Computed values

tetragonal Ba3Cu2O6 in I4/mmm by DFT (r2SCAN) -> G 48.9 GPa, elastic modulus (E) 126 GPa, transverse contraction ratio 0.29, D_calc 6.29 g cm⁻³, K 99.5 GPa, universal anisotropy 0.51
hexagonal Cm6NiAs2 in P-62m by DFT (r2SCAN) -> G 32 GPa, elastic modulus (E) 82 GPa
orthorhombic Li2NiO2 by r²SCAN+U -> G 57.2 GPa, elastic modulus (E) 146 GPa, transverse contraction ratio 0.28, D_calc 3.76 g cm⁻³, K 104 GPa, universal anisotropy 2.1
cubic Mg24Ni7VO32 in Pm-3m by r²SCAN+U -> G 130 GPa, elastic modulus (E) 313 GPa
trigonal Li3Ag2Zn4 in P-3m1 by DFT (r2SCAN) -> G 21 GPa, elastic modulus (E) 58 GPa
monoclinic NiCuZn4 in C2/m by DFT (r2SCAN) -> G 40.2 GPa, elastic modulus (E) 109 GPa, transverse contraction ratio 0.36, D_calc 8.42 g cm⁻³, K 128 GPa, universal anisotropy 12
monoclinic La3Al4Sn2 in C2/m by DFT (r2SCAN) -> G 48.4 GPa, elastic modulus (E) 117 GPa, transverse contraction ratio 0.20, D_calc 5.31 g cm⁻³, K 62.8 GPa, universal anisotropy 0.33
monoclinic Nb2Te2Se in P2_1/m by r²SCAN+rVV10 -> G 22 GPa, elastic modulus (E) 55 GPa
stillwellite-type PrGeBO5 in P31 by DFT (r2SCAN) -> G 71.0 GPa, elastic modulus (E) 184 GPa, transverse contraction ratio 0.29, D_calc 5.28 g cm⁻³, K 148 GPa, universal anisotropy 0.09
Y3RhPtIn3Ge in P-6 by DFT (r2SCAN) -> G 49.2 GPa, elastic modulus (E) 127 GPa, transverse contraction ratio 0.29, D_calc 8.31 g cm⁻³, K 99.1 GPa, universal anisotropy 0.48
triclinic Bi2MnInO6 in P1 by r²SCAN+U -> G 45.4 GPa, elastic modulus (E) 117 GPa, transverse contraction ratio 0.29, D_calc 8.32 g cm⁻³, K 82.2 GPa, universal anisotropy 0.83
tetragonal TaPt9In2 in P4/mmm by DFT (r2SCAN) -> G 82.6 GPa, elastic modulus (E) 222 GPa, transverse contraction ratio 0.34, D_calc 18.7 g cm⁻³, K 233 GPa, universal anisotropy 0.32